Simulation summary

- HfO2, Li migration by the interstitial mechanism, monoclinic, charge +1: RPA+ on HSE06's orbitals (remark: this method missed its lab check) migration energy within the (1 0 0) plane 1.29 eV
- AlN, O migration by the interstitial mechanism, wurtzite, charge 0: RPA+ on r2SCAN's orbitals (remark: this method missed its lab check) E_mig for diffusion in three dimensions 1.96 eV